First-principles data

BaMgB2O5 in C2 was studied in PBEsol, where its calculated minimum direct band gap equals 4.719 eV.